Simulation summary

When Rb₂ZrBr₈ [No. 12] is calculated with r2SCAN+rVV10, the ΔE_hull is 91 meV per atom, the atomisation energy per atom is 3.20 eV per atom and the mass density is 3.46 g/cm3.
When MgHgSeS [No. 160] is calculated with r2SCAN+rVV10, the ΔE_hull is 99 meV per atom, the atomisation energy per atom is 2.96 eV per atom, the mass density is 5.44 g/cm3 and the energy of formation including the spin-orbit interaction is -0.886 eV per atom.
When Rb2CdI2Cl2 [Ama2] is calculated with r2SCAN+rVV10, the ΔE_hull is 33 meV per atom, the atomisation energy per atom is 2.84 eV per atom, the mass density is 3.85 g/cm3 and the energy of formation including the spin-orbit interaction is -1.611 eV per atom.
When AuTaF₆ [No. 148] is calculated with r2SCAN meta-GGA, the ΔE_hull is 104 meV per atom, the atomisation energy per atom is 4.77 eV per atom, the mass density is 6.26 g/cm3 and the energy of formation including the spin-orbit interaction is -2.670 eV per atom.
We ran r2SCAN meta-GGA on Na₇Al₃O₈ [No. 2] and found that its ΔE_hull is 0.0 meV per atom, its atomisation energy per atom is 4.65 eV per atom and its mass density is 2.68 g/cm3.
When Na₄SrHg₃F₁₂ [No. 204] is calculated with r2SCAN meta-GGA, the ΔE_hull is 48 meV per atom, the atomisation energy per atom is 3.40 eV per atom, the mass density is 5.94 g/cm3 and the energy of formation including the spin-orbit interaction is -2.488 eV per atom.
When Y₃RhSi₃ [No. 62] is calculated with r2SCAN meta-GGA, the ΔE_hull is 12 meV per atom, the atomisation energy per atom is 5.53 eV per atom and the mass density is 5.40 g/cm3.
When TlCoInCl₆ [No. 5] is calculated with r2SCAN+U+rVV10, the ΔE_hull is 24 meV per atom, the mass density is 3.92 g/cm3 and the energy of formation including the spin-orbit interaction is -1.194 eV per atom.
We ran r2SCAN+rVV10 on Ba₃GaBi₃ [No. 64] and found that its ΔE_hull is 0.0 meV per atom, its atomisation energy per atom is 3.46 eV per atom, its mass density is 6.56 g/cm3 and its energy of formation including the spin-orbit interaction is -0.979 eV per atom.
When CaPu₄O₁₂ [No. 12] is calculated with r2SCAN meta-GGA, the ΔE_hull is 131 meV per atom, the atomisation energy per atom is 5.74 eV per atom, the mass density is 7.32 g/cm3 and the energy of formation including the spin-orbit interaction is -2.938 eV per atom.
When SeOF2 [Pca21] is calculated with r2SCAN+rVV10, the ΔE_hull is 0.0 meV per atom, the atomisation energy per atom is 3.30 eV per atom and the mass density is 3.59 g/cm3.
We ran r2SCAN meta-GGA on CuU3O10 [P-1] and found that its ΔE_hull is 0.0 meV per atom, its atomisation energy per atom is 6.37 eV per atom, its mass density is 7.56 g/cm3 and its energy of formation including the spin-orbit interaction is -2.925 eV per atom.